{"formula": "K2Cr4O13", "sg": "Pc", "xc": "r2SCAN meta-GGA", "mean K Bader volume [Å³]": 19.7, "mean Cr Bader volume [Å³]": 7.3, "mean O Bader volume [Å³]": 17.7}
{"formula": "Li2O4Pu", "sg": "Pnma", "xc": "r2SCAN meta-GGA", "atomic volume [Å³/atom]": 11}
{"formula": "BaNb2O8Ti", "sg": "P-3m1", "case": "+3% uniaxial strain along [11-20], other dimensions held", "xc": "r2SCAN meta-GGA", "min. optical phonon freq. at Γ (imag. as negative) [cm^-1]": -29.46, "mean high-frequency relative permittivity": 3.834, "isotropically averaged refractive index n(λ → ∞)": 1.958}
{"formula": "Cu2Ra2S5U", "sg": "C2/m", "xc": "r2SCAN shifted to the HSE06 gap", "refractive index at 589 nm for light polarized at 16° to a": 2.53, "589 nm refractive index for polarization 10° off the c-axis": 2.79, "index of refraction for b-polarized light (589 nm)": 3.10}
{"formula": "monoclinic hafnium(IV) oxide", "case": "hydrogen hopping between interstitial positions, +1 charge state", "xc": "HSE06 hybrid DFT", "remark": "this method missed its lab check", "hopping barrier within the (1 0 0) plane [eV]": 0.53}
{"formula": "Am2NO", "sg": "R-3m", "xc": "r2SCAN meta-GGA", "number of 2p electrons per nitrogen atom in filled states": 3.9, "normalized first moment of the occupied N 2p projected density of states about E_F [eV]": -3.02}
{"formula": "ullmannite-type BiIrSe", "xc": "HSE06 + SOC", "σ/τ (undoped, 600 K) [×10¹⁸ per Ω m s]": 0.00071, "σ/τ (undoped, 900 K) [×10¹⁸ per Ω m s]": 0.034}
{"formula": "Ca3Cd2Tl", "sg": "Cmmm", "xc": "r2SCAN meta-GGA", "width of the hyperbolic frequency range [eV]": 0.00, "average interband ε₂ between 800 and 2500 nm": 13}
{"formula": "Ba2C6MgN6O6", "sg": "R-3", "case": "lanthanum atom occupying a barium lattice site, in equilibrium with the phases into which the crystal would decompose", "xc": "r2SCAN with HSE06 band edges", "remark": "further charges may be stable", "ΔH_f (E_F = E_VBM + E_g/2) [eV]": 0.48}
{"formula": "Cd2BeO3", "sg": "Cmc21", "xc": "r2SCAN + SOC", "remark": "The undoped crystal's own electrons and holes change the coefficient by 10 μV/K or more up to 10¹⁸ per cm³ at 900 K, and the second set's often at heavier doping and lower temperature too. Those values hang on the gap, and on giving electrons and holes the same relaxation time. r2SCAN usually makes a gap too narrow. HSE06 gives these bands a gap of 2.15 eV", "σ/τ (undoped, 900 K) [×10¹⁸ per Ω m s]": 0.0078}
{"formula": "GePd2SiSr", "sg": "I4mm", "xc": "r2SCAN meta-GGA", "λ at the reflectance dip [nm]": 440, "dip reflectivity R_dip [%]": 29}
{"formula": "Pd5CuAl6", "sg": "Cmmm", "xc": "r2SCAN meta-GGA", "mean atoms-in-molecules (AIM) charge on Pd [e]": -1.92, "mean atoms-in-molecules (AIM) charge on Cu [e]": -1.00, "mean atoms-in-molecules (AIM) charge on Al [e]": 1.77}
{"formula": "Ba3Mo2O9", "sg": "R-3c", "xc": "r2SCAN+rVV10", "net magnetic moment μ [μB/atom]": 0.0}
{"formula": "In3La7N2", "sg": "Cmmm", "xc": "r2SCAN meta-GGA", "V_zz(N) [×10²¹ V/m²]": -0.55, "N quadrupolar asymmetry parameter η_Q": 0.16, "N quadrupolar coupling constant C_Q (absolute value) [MHz]": 0.271, "maximum nitrogen nuclear quadrupole resonance (NQR) frequency [MHz]": 0.214}
{"formula": "MgSb2Sr2", "sg": "Cmc21", "case": "magnesium monovacancy, in the growth that favours it most", "xc": "r2SCAN+rVV10 with HSE06 band edges", "formation energy E_f of the defect with charge +3 for a Fermi level at the top of the valence band [eV]": 2.10, "formation energy E_f of the defect with charge +2 for a Fermi level at the top of the valence band [eV]": 2.15, "formation energy E_f of the defect with charge +1 for a Fermi level at the top of the valence band [eV]": 2.10, "formation energy E_f of the defect with charge 0 for a Fermi level at the top of the valence band [eV]": 2.12, "formation energy E_f of the defect with charge -1 for a Fermi level at the top of the valence band [eV]": 2.19, "formation energy E_f of the defect with charge -2 for a Fermi level at the top of the valence band [eV]": 2.49}
{"formula": "Y2Re2CSi2", "sg": "C2/m", "case": "at 12 GPa", "xc": "r2SCAN meta-GGA", "near-Fermi-level density of states (DOS, window half-width ≈ 0.2 eV) [states/eV per atom]": 0.489}
{"formula": "Pt6GaSn", "sg": "Fm-3m", "xc": "MS2", "near-Fermi-level density of states (DOS, window half-width ≈ 0.2 eV) [states/eV per atom]": 0.491}
{"formula": "Bi3Br2ISr6", "sg": "C2/m", "case": "+3% biaxial strain in the (001) plane", "xc": "HSE06 hybrid DFT", "remark": "without LO-TO splitting", "highest phonon wavenumber at q = 0 (without LO–TO splitting) [cm^-1]": 127}
{"formula": "LuLiO2", "sg": "P63/mmc", "xc": "DFT (PBEsol)", "single-crystal elastic constant C11 [GPa]": 190.7, "single-crystal elastic constant C12 [GPa]": 68.80, "single-crystal elastic constant C13 [GPa]": 50.16, "single-crystal elastic constant C33 [GPa]": 249.3, "single-crystal elastic constant C44 [GPa]": -4.39}
{"formula": "MnFeAl2", "sg": "Fm-3m", "case": "(110) surface, 8.2 Å film", "xc": "DFT-LDA", "net magnetic moment μ [μB/atom]": 0.9}
{"formula": "AlCoMnRh", "sg": "F-43m", "xc": "SevenNet-l3i5 (machine-learned potential)", "atomic volume [Å³/atom]": 13}
{"formula": "BiMg3Pd", "sg": "P21/m", "xc": "r2SCAN meta-GGA", "average interband ε₂ between 800 and 2500 nm": 23}
{"formula": "silver antimony diselenide (AgSbSe2)", "sg": "R-3m", "xc": "r2SCAN+D4", "volumetric mass density [g/cm³]": 6.85, "signed distance to the hull of all other phases (positive above) [meV atom⁻¹]": 16, "density of states at the Fermi level [per eV per atom]": 0.01, "measured": "density = 6.6 g/cm³ (rhombohedral)"}
{"formula": "AgCuGa2O4", "sg": "P-6m2", "case": "silver on the copper site, in the growth that favours it most", "xc": "r2SCAN with HSE06 band edges", "formation energy E_f of the defect with charge 0 for a Fermi level at the top of the valence band [eV]": 0.15}
{"formula": "BeCdSe2", "sg": "Pna21", "case": "selenium on the cadmium site, in the growth that favours it most", "xc": "r2SCAN with HSE06 band edges", "ΔH_f (E_F = E_VBM + E_g/2) [eV]": 1.49}
{"formula": "magnesium carbodiimide (MgCN2)", "sg": "P63/mmc", "case": "indium atom occupying a magnesium lattice site, 1 in 18", "xc": "r2SCAN meta-GGA", "remark": "doubtful", "substitutional energy [eV]": 4.4}
{"formula": "Ba2CrNbO6", "sg": "Fm-3m", "case": "+1.6% uniaxial strain along [111], other dimensions held", "xc": "HSE06 hybrid DFT", "remark": "not the ground state", "net magnetic moment μ [μB/atom]": 0.3}
{"formula": "GdTa3O9", "sg": "P21/m", "case": "(001) surface, ending in 2 O over Gd", "xc": "r2SCAN meta-GGA", "surface energy γ [J/m²]": 1.6}
{"formula": "cadmium pyroborate (Cd2B2O5)", "sg": "P-1", "case": "silicon atom occupying a boron lattice site, site 2i at 0.33 0.33 0.66", "xc": "DD-RSH-CAM", "ε(1+/1-) − E_v [eV]": 5.60, "E_c − ε(1+/1-) [eV]": 0.67}
{"formula": "GdMnGe2O7", "sg": "Cmme", "xc": "r2SCAN+U", "per-axis rms displacement of Gd atoms from equilibrium at 0 K [Å]": 0.030, "per-axis rms displacement of Mn atoms from equilibrium at 0 K [Å]": 0.040, "per-axis rms displacement of Ge atoms from equilibrium at 0 K [Å]": 0.035, "per-axis rms displacement of O atoms from equilibrium at 0 K [Å]": 0.054}
{"formula": "AlCoMnTa", "sg": "F-43m", "xc": "r2SCAN meta-GGA", "hull distance [meV atom⁻¹]": 59, "cohesion energy [eV per atom]": 5.19, "volumetric mass density [g/cm³]": 10.42, "formation energy per atom including spin-orbit coupling [eV per atom]": -0.315}
{"formula": "FrCm(SeO4)2", "sg": "P-3", "xc": "r2SCAN meta-GGA", "hull distance [meV atom⁻¹]": 0.0, "volumetric mass density [g/cm³]": 5.11, "M_tot [μB per formula unit]": 0.00, "formation energy per atom including spin-orbit coupling [eV per atom]": -1.603}